First-principles data

monoclinic C₇H₇CuINO₂ (space group P2₁/c, monoclinic) by r2SCAN+rVV10 → magnitude of the Cu quadrupole coupling constant 29.9 MHz, highest nuclear quadrupole resonance frequency of copper 15.0 MHz, electric field gradient Vzz at I 18.2 ×10²¹ V/m², ηQ(I) 0.97, magnitude of the I quadrupole coupling constant 303 MHz, highest nuclear quadrupole resonance frequency of iodine 80.6 MHz